Ag-Bi compound Ag$_{37}$Bi$_2$ (P-3, no. 147) by DFT-r2SCAN -> unit cell volume (39 atoms) 707.5 Å³